MnSeO4 (manganese selenate) [Cmcm], Mn 2p XPS peak, reference: ferromagnetic MnP, in space group 62 by DFT-r2SCAN -> initial-state contribution to the binding energy shift -2.20 eV
HfLa3Sb5 [P63/mcm], La 3d XPS peak, reference: fcc lanthanum, in space group 225 by DFT-r2SCAN -> initial-state contribution to the binding energy shift -0.03 eV